Calculated properties

[DFT-HSE06] HfZrO4 [P-1], Al on Hf's site: (−/+) transition level above the valence band = 1.21 eV, (−/+) transition level below the conduction band = 4.22 eV
[DFT-r2SCAN] CeRh3 [Pm-3m]: modulus of elasticity in shear = 75.7 GPa, elastic modulus (E) = 200 GPa, Poisson's ratio = 0.32, ρ_calc = 11.4 g/cm^3, bulk modulus = 186 GPa, universal anisotropy factor AU = 0.09
[r²SCAN + SOC] C38H20N4O2 [P-1]: spin-orbit-induced spin splitting in the valence band = 0.00 meV, valence-band spin-splitting constant = 0.00 eV Å, conduction-electron spin splitting = 0.00 meV, linear spin-splitting coefficient of the conduction band = 0.00 eV Å
[DFT-r2SCAN] SrPdAgSb2 [P4/nmm]: Sr 4d PDOS at EF (states/eV/Sr atom) = 0.19, Pd 4d PDOS at EF (states/eV/Pd atom) = 0.28, Ag 4d PDOS at EF (states/eV/Ag atom) = 0.078, Sb 5s PDOS at EF (states/eV/Sb atom) = 0.032, Sb 5p PDOS at EF (states/eV/Sb atom) = 0.46
[r²SCAN+U] Mg2MnO4 [P4122]: mean atomic volume = 10.2 Å3/atom
[DFT-r2SCAN] ordered Mg0.5Zn0.5GeO3 [C2/c]: ΔE_hull = 20 meV atom⁻¹, cohesive energy Ec = 4.85 eV/atom, ρ_calc = 4.97 g/cm^3
[DFT-r2SCAN] NbVW [Imma]: Im ε_inter at ħω = 0.5 eV = 22, Im ε_inter at ħω = 0.75 eV = 25, Im ε_inter at ħω = 1 eV = 36, Im ε_inter at ħω = 1.25 eV = 39, Im ε_inter at ħω = 1.5 eV = 38, Im ε_inter at ħω = 2 eV = 38
[DFT-r2SCAN] icosahedral boron arsenide (B6As): ρ_calc = 3.60 g/cm^3, decomposition energy (negative if stable) = -180 meV atom⁻¹, cohesive energy Ec = 5.93 eV/atom [measured: density 3.583 g/cm³ (boron carbide type, rhombohedral, 300 K, X-ray)]
[r²SCAN+rVV10] CsK2RuCl8 [P2/m]: mean atomic volume = 26.8 Å3/atom
[DFT-r2SCAN] VNi14Si [P4/mmm]: ΔE_hull = 33 meV atom⁻¹, cohesive energy Ec = 4.79 eV/atom, ρ_calc = 8.83 g/cm^3
[Meep, on r²SCAN] SnMoO2 [C2/m]: ER of the wire-grid polarizer (WGP) at 365 nm = 14.1 dB, WGP transmission T (λ = 365 nm) = 60 %
[DFT-r2SCAN] ScTiTaMoC4 [P63mc]: mean atomic volume = 10.9 Å3/atom
[DFT-HSE06] K8Tl3Ta2O6F9 [I4mm]: calculated direct band gap = 4.03 eV
[r²SCAN shifted to the HSE06 gap] Li2SrSe2 [P-3m1]: static refractive index n(0) = 2.12, optical permittivity ε_opt = 4.49, n at 589 nm = 2.21, Δn(λ → ∞) = 0.010, birefringence Δn at 589 nm = 0.010, Abbe's number = 17
[DFT-r2SCAN] La2Ni4CuP3 [P-4m2]: unscreened Drude plasma energy = 3.20 eV, smallest eigenvalue of the unscreened plasma frequency tensor = 1.75 eV, lowest bulk plasmon energy = 15.35 eV, αs (opaque sample) = 49 %, daylight transmittance of a 10 nm film = 31 %, bandwidth of hyperbolic dispersion = 0.00 eV
[DFT-HSE06] anatase titanium(IV) oxide [I41/amd], (Mg_Ti + H_i) complex (remark: the host may rearrange around Mg_Ti–H_i(+2); the host may rearrange around Mg_Ti(+2)): association energy for Fermi level at the host's own trapped hole's level (positive if bound) = 0.11 eV